Computed values

* Sc₂Pb (No. 62): r²SCAN cell volume V 285.4 Å³, number of atoms in the cell 12